Calculated properties

vdW-DF predicts that a sheet of IrO2 (+2% biaxial strain in its plane) has a calculated energy gap of 0.00 eV. PET-OMat-S (machine-learned potential) predicts that Ti2ScN (P63/mmc, No. 194) has a lowest optical phonon frequency at Γ (imaginary shown as negative) of 46.47 1/cm.